First-principles data

Mn5Al8 (space group I-43m) / r2SCAN meta-GGA / cell volume V (52 atoms) 737.9 Å³
Ni3Pd11Sb2 (space group C2/m) / r2SCAN meta-GGA / cell volume V 473.6 Å³ / number of atoms in the cell 32 / volume per atom 14.80 Å³
RuRhSb2 (space group P21) / r2SCAN meta-GGA / cell volume V 144.2 Å³ / number of formula units Z 2 / volume per atom 18.02 Å³
AgCuF6 (space group P312) / DFT-LDA / cell volume V (8 atoms) 91.87 Å³
Zr5Pb2B8 (space group P-3m1) / r2SCAN meta-GGA / cell volume V (15 atoms) 201.8 Å³
NaLiAg2HfS4 (space group P-42m) / r2SCAN+D3(BJ) / cell volume V (Z = 1) 216.9 Å³
Mg2PSb3 (space group Cmc21) / N12 / cell volume V 724.3 Å³ / number of formula units Z 4
HgAl2Se2Te2 (space group C2) / DFT (PBEsol) / cell volume V 399.3 Å³ / number of formula units Z 2
Gd2SnSi2 (space group P4/mbm) / PBE+U / cell volume V 228.2 Å³ / number of formula units Z 2
YRh2AlGa (space group Fmm2) / DFT (PBEsol) / cell volume V 347.3 Å³ / number of atoms in the cell 20
Na7Co3Al4O14 (space group C2/m) / r2SCAN+rVV10 / cell volume V (56 atoms) 518.0 Å³
Mg2TaPd9 (space group P4/mmm) / MACE-MPA-0 (machine-learned potential) / cell volume V (12 atoms) 189.1 Å³
BaRh2Ge2 (space group I4/mmm) / DFT-LDA / cell volume V 200.6 Å³ / number of formula units Z 2
GaAlSb2 (space group P3m1) / DFT (PBEsol) / cell volume V 115.4 Å³ / number of formula units Z 1
MgFe3Ge2 (space group P6/mmm) / DFT (PBE) / cell volume V 87.54 Å³ / number of atoms in the cell 6 / volume per atom 14.59 Å³
magnesium silicon nitride (MgSiN2) (space group R3m) / DFT (PBE) / cell volume V (hexagonal axes, Z = 3) 132.8 Å³ / volume per atom 11.07 Å³